crystal & space group & theory & remark & magnetic moment [μB per formula unit] \\
\hline
WYN$_3$ & Ama2, #40 & r2SCAN & - & 0.00 \\
NbMoN & P4/nmm & r2SCAN & - & 0.00 \\
BiSeI & Pmmn & r2SCAN+rVV10 & - & 0.00 \\
Sc$_2$Be$_3$F$_{12}$ & P2$_1$3, #198 & PBE0 & - & 0.00 \\
CaCe2Os3Si3 & P4/nmm & r2SCAN & - & 2.38 \\
RuMn$_2$Si & F$\bar{4}$3m, #216 & r2SCAN & - & 0.00 \\
copper(I) hexafluoroantimonate & R$\bar{3}$, #148 & r2SCAN & - & 0.05 \\
AuAg$_2$F & R3m, #160 & r2SCAN & - & 0.00 \\
YMn2AlGe & I4mm & r2SCAN & - & 0.00 \\
CoSr$_4$N$_3$ & Pmmm, #47 & r2SCAN & - & 0.07 \\
D019 Fe3Ge & P63/mmc & r2SCAN & - & 7.6 \\
Pa$_4$Tl$_{11}$LiF$_{32}$ & Amm2, #38 & PBE0 & - & 0.00 \\
La$_2$GeAs & Cmcm, #63 & r2SCAN+rVV10 & - & 0.00 \\
lithium iron(III) oxide & C2/m, #12 & PBEsol & - & 0.00 \\
PtU$_2$C$_2$ & I4/mmm, #139 & LDA & - & 2.09 \\
MnTlAl2 & I4/mmm & LAK & not the ground state & 3.41 \\
MnCu14Al & Amm2 & r2SCAN & - & 0.00 \\
NaInO2 & R-3m & HSE06+D3 & - & 0.00 \\
Co2Al3 & I4/mmm & revTPSS & other calculations of this phase find no net moment & 1.08 \\
lithium iron(III) pyrophosphate & P2$_1$, #4 & mBJ & not the ground state & 5.00 \\
Fe$_4$B$_3$ & C2/c, #15 & r2SCAN & - & 8.6 \\
Li$_5$GeS$_2$ & P$\bar{3}$m1, #164 & r2SCAN+rVV10 & - & 0.00 \\
K$_2$Ba$_2$O$_6$ & I2$_1$3, #199 & r2SCAN & - & 0.00 \\
BaFeSeO6 & P312 & HSE06 & another spin order may be lower & 2.00 \\
CuSrSF & P4/nmm, #129 & r2SCAN & - & 0.00 \\
Mn$_2$BaO$_3$ & Immm, #71 & r2SCAN & - & 0.00 \\
Cr$_2$CuF$_7$ & C2/c, #15 & r2SCAN & - & 0.00 \\
SnNa$_2$GeF$_6$ & Pm, #6 & rev-vdW-DF2 & - & 0.00 \\
In$_2$Y$_4$O$_9$ & P2$_1$/c, #14 & r2SCAN & - & 0.00 \\
Mn$_3$N & P6$_3$22, #182 & HSE06 & other calculations of this phase find no net moment & 9.98 \\
AlZnSbSe & Pmm2, #25 & r2SCAN+rVV10 & - & 0.00 \\
Al$_3$Cr & I4/mmm, #139 & HISS & - & 0.00 \\